DFT results

r2SCAN meta-GGA gives gallium orthotantalate (C2/m) (at 600 K) a lattice thermal conductivity κL in the a direction of 3.1 W/mK, a lattice thermal conductivity along the b axis of 4.2 W/mK and a c-axis lattice thermal conductivity of 3.6 W/mK. r2SCAN meta-GGA predicts that Mg4V2O9 (P-3c1) (at 300 K) has a lattice thermal conductivity κL in the a direction of 4.8 W/mK, a lattice thermal conductivity along the b axis of 4.8 W/mK and a c-axis lattice thermal conductivity of 5.2 W/mK. r2SCAN meta-GGA gives dicobalt boride (I4/mcm) (at 600 K) (remark: metallic, and in good metals electrons carry most of the heat; by PBEsol, their part is 49 W/(m K) at 300 K; the lattice part leaves out scattering by electrons, so may be too high) a lattice thermal conductivity κL in the a direction of 6.9 W/mK, a lattice thermal conductivity along the b axis of 6.9 W/mK and a c-axis lattice thermal conductivity of 6.7 W/mK. r2SCAN meta-GGA gives CaMg3Si4O12 (C2) (at 300 K) a lattice thermal conductivity κL of 5.9 W/mK, a phonon thermal conductivity of the isotopically pure crystal of 5.9 W/mK, a κL at 100 nm grain size of 4.4 W/mK, a phononic thermal diffusivity of 2.4 mm²/s, an isochoric heat capacity Cv of 2.50 MJ/(m³ K) and a mode-heat-capacity-weighted average anharmonic linewidth as a percentage of frequency of 1.4.